cubic Au3VSe4 [P-43m], (110) in-plane biaxial strain of -0.75%
functional: r2SCAN
min. optical phonon freq. at Γ (imag. as negative): 24.51 cm⁻¹

monoclinic Sn3Si5GeC3 [Cm], (001) biaxial strain, ε∥ = +3%, ε⊥ = 0
functional: PBEsol
min. optical phonon freq. at Γ (imag. as negative): 96.25 cm⁻¹

cubic Sr3InO [Pm-3m]
functional: HSE06
min. optical phonon freq. at Γ (imag. as negative): 82.00 cm⁻¹

rhombohedral KGdTe2 [R-3m], uniaxial strain ∥ [0001]: +1.6%, transverse dimensions constant
functional: r2SCAN
min. optical phonon freq. at Γ (imag. as negative): 83.40 cm⁻¹